Simulation summary

- monoclinic Bi₂In₃O₈ in C2/m: DFT-r2SCAN formation energy -1.47 eV per atom
- KRb3Br2Cl2F4 in Amm2: WC (remark: doubtful: it includes the strain energy of another functional's geometry) formation energy -1.86 eV per atom
- Co2Al2Te5 in P63/mmc: r2SCAN+rVV10 formation energy -0.27 eV per atom
- orthorhombic C₃Hf₃NTi in Amm2: DFT-r2SCAN formation energy -1.39 eV per atom
- K2Tl2IrO6 in C2/m: DFT-r2SCAN formation energy -1.14 eV per atom
- tetragonal Mn₃NiPt₄ in I4/mmm: DFT-r2SCAN formation energy -0.61 eV per atom
- Ag2SiSeS2 in Cmc21: r2SCAN+rVV10 formation energy -0.39 eV per atom
- half-Heusler BiPdSc: PET-OMAD-S (machine-learned potential) formation energy -0.87 eV per atom
- cubic F₆NaRb₂Zn in Fm-3m: DFT-r2SCAN formation energy -2.65 eV per atom
- cubic Ca₆S₈Ti in Fm-3m: DFT-HSE06 formation energy -2.14 eV per atom
- KTl2LaCl6 in P21/c: r2SCAN+rVV10 formation energy -2.06 eV per atom
- triclinic Al₂Ca₃F₂O₁₃Si₃Ti in P-1: DFT-r2SCAN formation energy -3.40 eV per atom